Calculated properties

r²SCAN gives AlMg (Pmmm) a unit-cell volume of 37.71 Å³ and a number of atoms in the cell of 2.
PET-MAD-S 1.6 (machine-learned potential) gives zincblende BeS (F-43m) a unit cell volume of 115.4 Å³ and a number of formula units Z of 4.
r²SCAN+D3(BJ) gives Hf2S4Se2Sn (Cm) a volume of the unit cell of 428.4 Å³ and a number of atoms in the cell of 18.
GGA-PBEsol gives Bi2OSr5Te (P4/mmm) a unit cell volume of 291.9 Å³ and a number of formula units Z of 1.